Mg12Zn2In3Ga (P-6, No. 174), (10-10) in-plane biaxial strain of +3% | PET-OMat-S (machine-learned potential) | strain energy 8.475 meV atom⁻¹ | half-trace of the in-plane stress tensor (compression negative) 1.980 GPa
ordered Mg0.4Cd0.6Te (I-4m2, No. 119), +1.6% uniaxial deformation along [100] | PBEsol | strain energy 0.990 meV atom⁻¹ | σ_uniaxial (tensile > 0) 0.585 GPa
CdZn5SSe5 (Cm, No. 8), under +1.2% shear between [001] and [010] | LDA | strain energy 0.250 meV atom⁻¹ | shear stress τ 0.301 GPa
zinc blende AlP (F-43m, No. 216), +3.6% uniaxial deformation along [111] | LDA | strain energy 12.00 meV atom⁻¹ | σ_uniaxial (tensile > 0) 5.350 GPa
InAl2N3 (I-4m2, No. 119), +1.5% uniaxial deformation along [110] | PBEsol | strain energy 1.237 meV atom⁻¹ | σ_uniaxial (tensile > 0) 2.326 GPa
PbO (Imm2), +1.6% biaxial strain in the (001) plane | PBEsol | strain energy 2.189 meV atom⁻¹ | half-trace of the in-plane stress tensor (compression negative) 1.110 GPa
Nb5Ir7 (Pmm2, No. 25), -2.4% uniaxial deformation along [010] | CHGNet 0.3.0 (machine-learned potential) (remark: doubtful: it relaxed to a cell whose proportions differ from the given one's by over 8%) | strain energy 2.155 meV atom⁻¹ | σ_uniaxial (tensile > 0) -1.426 GPa
fcc Fe (Fm-3m, No. 225), -1.5% strain along [110], no Poisson relaxation | AM05 (remark: doubtful) | strain energy -22.99 meV atom⁻¹ | σ_uniaxial (tensile > 0) 18.36 GPa
ferroelectric orthorhombic HfO2, -4.5% strain along [001], no Poisson relaxation | vdW-DF3-opt2 | strain energy 26.92 meV atom⁻¹ | σ_uniaxial (tensile > 0) -16.00 GPa
Ag9Cu (P4/m, No. 83), (100) in-plane biaxial strain of +1.5% | EAM (force field) | strain energy 2.214 meV atom⁻¹ | half-trace of the in-plane stress tensor (compression negative) 1.349 GPa
Ta6W5Nb (Immm, No. 71), (001)-plane biaxial strain: -1.5%, cell clamped out of plane | PET-OMAD-S (machine-learned potential) | strain energy 11.35 meV atom⁻¹ | half-trace of the in-plane stress tensor (compression negative) -7.534 GPa
Sr2Ca2SiGe (Imma, No. 74), (001) in-plane biaxial strain of +3% | CHGNet 0.3.0+D3(BJ) (machine-learned potential) | strain energy 6.985 meV atom⁻¹ | half-trace of the in-plane stress tensor (compression negative) 1.213 GPa